Calculated properties

Hf2Au in I4/mmm by r²SCAN+rVV10 → unit-cell volume 120.3 Å³, number of formula units Z 2
Ti3S5O in P31m by r²SCAN+D3(BJ) → unit-cell volume 166.1 Å³, number of formula units Z 1
zincblende cadmium telluride in F-43m by GGA-PBE → unit-cell volume 291.3 Å³, number of atoms in the cell 8, volume per atom 36.41 Å³
ordered Si0.5Ge0.5O2 in Cmmm by GGA-PBEsol → unit-cell volume 103.5 Å³, number of atoms in the cell 12, volume per atom 8.625 Å³
NiB in P63/mmc by GGA-PBEsol → unit-cell volume (4 atoms) 33.30 Å³, volume per atom 8.324 Å³
AlNbO4 (aluminum niobate) in F-43m by BLYP → unit-cell volume (24 atoms) 590.0 Å³
YIn2AlO6 in R3 by MACE-MPA-0+D3(BJ) (machine-learned potential) → unit-cell volume (hexagonal axes) 365.8 Å³, number of atoms in the cell 30
Cu3Ag3O2 in P1 by GGA-PBEsol → unit-cell volume (Z = 1) 101.5 Å³
NiRu3P2 in Pmc2_1 by r²SCAN → unit-cell volume (Z = 2) 151.1 Å³
Ga2GeO5 in Pnnm by r²SCANh → unit-cell volume (32 atoms) 389.4 Å³
SOI2 in P2_1/m by LDA (remark: doubtful) → unit-cell volume (8 atoms) 202.8 Å³, volume per atom 25.34 Å³
TaNiGa in F-43m by GGA-PBEsol → unit-cell volume 182.8 Å³, number of atoms in the cell 12